Computed values

cubic Na3Sb [Fm-3m, No. 225], mobile electrons
functional: r2SCAN+SOC
remark: The undoped crystal's own electrons and holes change the coefficient by 10 μV/K or more up to 10¹⁸ per cm³ at 900 K, and the second set's often at heavier doping and lower temperature too. Those values hang on the gap, and on giving electrons and holes the same relaxation time. r2SCAN usually makes a gap too narrow. HSE06 gives these bands a gap of 0.96 eV
Seebeck coefficient at 900 K (doping 1e+18 per cm³): -567 μV/K
Seebeck coefficient at 900 K (doping 1e+19 per cm³): -386 μV/K
Seebeck coefficient at 900 K (doping 1e+20 per cm³): -199 μV/K
Seebeck coefficient at 900 K (doping 1e+21 per cm³): -71 μV/K

2H-AlP, positive charge carriers (holes)
functional: r2SCAN+SOC
Seebeck coefficient at 900 K (doping 1e+18 per cm³): 708 μV/K
Seebeck coefficient at 900 K (doping 1e+19 per cm³): 510 μV/K
Seebeck coefficient at 900 K (doping 1e+20 per cm³): 315 μV/K
Seebeck coefficient at 900 K (doping 1e+21 per cm³): 143 μV/K

YScW2N6 [C2/c, No. 15], positive charge carriers (holes)
functional: HSE06+SOC
Seebeck coefficient at 900 K (doping 1e+18 per cm³): 717 μV/K
Seebeck coefficient at 900 K (doping 1e+19 per cm³): 519 μV/K
Seebeck coefficient at 900 K (doping 1e+20 per cm³): 324 μV/K
Seebeck coefficient at 900 K (doping 1e+21 per cm³): 149 μV/K

GeO2 [Ama2, No. 40], mobile electrons
functional: r2SCAN+SOC
Seebeck coefficient at 900 K (doping 1e+18 per cm³): -546 μV/K
Seebeck coefficient at 900 K (doping 1e+19 per cm³): -349 μV/K
Seebeck coefficient at 900 K (doping 1e+20 per cm³): -166 μV/K

1T-ZrS2 [P-3m1, No. 164], positive charge carriers (holes)
functional: r2SCAN+SOC
remark: The undoped crystal's own electrons and holes change the coefficient by 10 μV/K or more up to 10¹⁸ per cm³ at 900 K, and the second set's often at heavier doping and lower temperature too. Those values hang on the gap, and on giving electrons and holes the same relaxation time. r2SCAN usually makes a gap too narrow. HSE06 gives these bands a gap of 1.66 eV
Seebeck coefficient at 900 K (doping 1e+18 per cm³): 610 μV/K
Seebeck coefficient at 900 K (doping 1e+19 per cm³): 499 μV/K
Seebeck coefficient at 900 K (doping 1e+20 per cm³): 304 μV/K
Seebeck coefficient at 900 K (doping 1e+21 per cm³): 134 μV/K

Pb2TiO4 [Pnma, No. 62], mobile electrons
functional: HSE06+SOC
Seebeck coefficient at 900 K (doping 1e+18 per cm³): -710 μV/K
Seebeck coefficient at 900 K (doping 1e+19 per cm³): -512 μV/K
Seebeck coefficient at 900 K (doping 1e+20 per cm³): -316 μV/K
Seebeck coefficient at 900 K (doping 1e+21 per cm³): -134 μV/K

Ba4InNbO8 [Cmmm, No. 65], positive charge carriers (holes)
functional: r2SCAN+SOC
Seebeck coefficient at 900 K (doping 1e+18 per cm³): 862 μV/K
Seebeck coefficient at 900 K (doping 1e+19 per cm³): 663 μV/K
Seebeck coefficient at 900 K (doping 1e+20 per cm³): 466 μV/K
Seebeck coefficient at 900 K (doping 1e+21 per cm³): 272 μV/K

GaGeTe [R-3m, No. 166], positive charge carriers (holes)
functional: HSE06+SOC
Seebeck coefficient at 900 K (doping 1e+18 per cm³): 369 μV/K
Seebeck coefficient at 900 K (doping 1e+19 per cm³): 296 μV/K
Seebeck coefficient at 900 K (doping 1e+20 per cm³): 130 μV/K

double half-Heusler Ti2Ni2InSb, mobile electrons
functional: HSE06+SOC
Seebeck coefficient at 900 K (doping 1e+18 per cm³): -176 μV/K
Seebeck coefficient at 900 K (doping 1e+19 per cm³): -279 μV/K
Seebeck coefficient at 900 K (doping 1e+20 per cm³): -295 μV/K
Seebeck coefficient at 900 K (doping 1e+21 per cm³): -126 μV/K

double perovskite La2MgSnO6, mobile electrons
functional: r2SCAN+SOC
Seebeck coefficient at 900 K (doping 1e+18 per cm³): -603 μV/K
Seebeck coefficient at 900 K (doping 1e+19 per cm³): -405 μV/K
Seebeck coefficient at 900 K (doping 1e+20 per cm³): -217 μV/K
Seebeck coefficient at 900 K (doping 1e+21 per cm³): -73 μV/K

GeSe [R-3m, No. 166], mobile electrons
functional: r2SCAN+SOC
remark: The undoped crystal's own electrons and holes change the coefficient by 10 μV/K or more up to 10¹⁹ per cm³ at 300 K, up to 10²⁰ at 600 K and up to 10²⁰ at 900 K, and the second set's often at heavier doping and lower temperature too. Those values hang on the gap, and on giving electrons and holes the same relaxation time. r2SCAN usually makes a gap too narrow. HSE06 gives these bands a gap of 0.23 eV
Seebeck coefficient at 900 K (doping 1e+18 per cm³): -79 μV/K
Seebeck coefficient at 900 K (doping 1e+19 per cm³): -97 μV/K
Seebeck coefficient at 900 K (doping 1e+20 per cm³): -184 μV/K
Seebeck coefficient at 900 K (doping 1e+21 per cm³): -111 μV/K

As2TeSe2 [R-3m, No. 166], mobile electrons
functional: r2SCAN+SOC
remark: The undoped crystal's own electrons and holes change the coefficient by 10 μV/K or more up to 10¹⁹ per cm³ at 600 K and up to 10¹⁹ at 900 K, and the second set's often at heavier doping and lower temperature too. Those values hang on the gap, and on giving electrons and holes the same relaxation time. r2SCAN usually makes a gap too narrow. HSE06 gives these bands a gap of 0.52 eV
Seebeck coefficient at 900 K (doping 1e+18 per cm³): -117 μV/K
Seebeck coefficient at 900 K (doping 1e+19 per cm³): -174 μV/K
Seebeck coefficient at 900 K (doping 1e+20 per cm³): -213 μV/K
Seebeck coefficient at 900 K (doping 1e+21 per cm³): -106 μV/K

TeO2 [Pmc2_1, No. 26], positive charge carriers (holes)
functional: r2SCAN+SOC
Seebeck coefficient at 900 K (doping 1e+18 per cm³): 741 μV/K
Seebeck coefficient at 900 K (doping 1e+19 per cm³): 542 μV/K
Seebeck coefficient at 900 K (doping 1e+20 per cm³): 346 μV/K
Seebeck coefficient at 900 K (doping 1e+21 per cm³): 160 μV/K

ZnH2C4O4 [C2/c, No. 15], positive charge carriers (holes)
functional: r2SCAN+SOC
remark: The holes are so heavy that they may hop rather than move in bands, which the calculation assumes
Seebeck coefficient at 900 K (doping 1e+18 per cm³): 882 μV/K
Seebeck coefficient at 900 K (doping 1e+19 per cm³): 684 μV/K
Seebeck coefficient at 900 K (doping 1e+20 per cm³): 485 μV/K
Seebeck coefficient at 900 K (doping 1e+21 per cm³): 287 μV/K

CaMg2ZnF8 [Cmmm, No. 65], mobile electrons
functional: HSE06+SOC
Seebeck coefficient at 900 K (doping 1e+18 per cm³): -559 μV/K
Seebeck coefficient at 900 K (doping 1e+19 per cm³): -362 μV/K
Seebeck coefficient at 900 K (doping 1e+20 per cm³): -176 μV/K

hydrophilite (CaCl2), positive charge carriers (holes)
functional: r2SCAN+SOC
Seebeck coefficient at 900 K (doping 1e+18 per cm³): 875 μV/K
Seebeck coefficient at 900 K (doping 1e+19 per cm³): 676 μV/K
Seebeck coefficient at 900 K (doping 1e+20 per cm³): 478 μV/K
Seebeck coefficient at 900 K (doping 1e+21 per cm³): 281 μV/K

Ca2SeS [P4/nmm], holes
functional: HSE06+SOC
Seebeck coefficient at 900 K (doping 1e+18 per cm³): 630 μV/K
Seebeck coefficient at 900 K (doping 1e+19 per cm³): 433 μV/K
Seebeck coefficient at 900 K (doping 1e+20 per cm³): 243 μV/K
Seebeck coefficient at 900 K (doping 1e+21 per cm³): 95 μV/K

CuGaCOCl4 [P-1, No. 2], mobile electrons
functional: r2SCAN+SOC
Seebeck coefficient at 900 K (doping 1e+18 per cm³): -757 μV/K
Seebeck coefficient at 900 K (doping 1e+19 per cm³): -558 μV/K
Seebeck coefficient at 900 K (doping 1e+20 per cm³): -360 μV/K
Seebeck coefficient at 900 K (doping 1e+21 per cm³): -163 μV/K

AgAlSeS [Cc, No. 9], positive charge carriers (holes)
functional: r2SCAN+SOC
Seebeck coefficient at 900 K (doping 1e+18 per cm³): 798 μV/K
Seebeck coefficient at 900 K (doping 1e+19 per cm³): 600 μV/K
Seebeck coefficient at 900 K (doping 1e+20 per cm³): 401 μV/K
Seebeck coefficient at 900 K (doping 1e+21 per cm³): 204 μV/K

KLuS2 [R-3m, No. 166], mobile electrons
functional: HSE06+SOC
Seebeck coefficient at 900 K (doping 1e+18 per cm³): -675 μV/K
Seebeck coefficient at 900 K (doping 1e+19 per cm³): -477 μV/K
Seebeck coefficient at 900 K (doping 1e+20 per cm³): -283 μV/K
Seebeck coefficient at 900 K (doping 1e+21 per cm³): -115 μV/K

Ta2NiS5 [Cmcm], holes
functional: r2SCAN+SOC
remark: The undoped crystal's own electrons and holes change the coefficient by 10 μV/K or more up to 10²⁰ per cm³ at 300 K, up to 10²⁰ at 600 K and up to 10²¹ at 900 K, and the second set's often at heavier doping and lower temperature too. Those values, of which some even have their sign reversed, hang on the gap, and on giving electrons and holes the same relaxation time. r2SCAN usually makes a gap too narrow. HSE06 gives these bands a gap of 0.46 eV
Seebeck coefficient at 900 K (doping 1e+18 per cm³): -30 μV/K
Seebeck coefficient at 900 K (doping 1e+19 per cm³): -29 μV/K
Seebeck coefficient at 900 K (doping 1e+20 per cm³): -15 μV/K
Seebeck coefficient at 900 K (doping 1e+21 per cm³): 32 μV/K

Sr4MgSi2N6 [Fddd, No. 70], positive charge carriers (holes)
functional: HSE06+SOC
Seebeck coefficient at 900 K (doping 1e+18 per cm³): 770 μV/K
Seebeck coefficient at 900 K (doping 1e+19 per cm³): 572 μV/K
Seebeck coefficient at 900 K (doping 1e+20 per cm³): 374 μV/K
Seebeck coefficient at 900 K (doping 1e+21 per cm³): 179 μV/K

Sn5O6 [P2_1/c, No. 14], mobile electrons
functional: HSE06+SOC
Seebeck coefficient at 900 K (doping 1e+18 per cm³): -650 μV/K
Seebeck coefficient at 900 K (doping 1e+19 per cm³): -452 μV/K
Seebeck coefficient at 900 K (doping 1e+20 per cm³): -258 μV/K
Seebeck coefficient at 900 K (doping 1e+21 per cm³): -94 μV/K

spinel ZnSc2O4, mobile electrons
functional: HSE06+SOC
Seebeck coefficient at 900 K (doping 1e+18 per cm³): -539 μV/K
Seebeck coefficient at 900 K (doping 1e+19 per cm³): -343 μV/K
Seebeck coefficient at 900 K (doping 1e+20 per cm³): -161 μV/K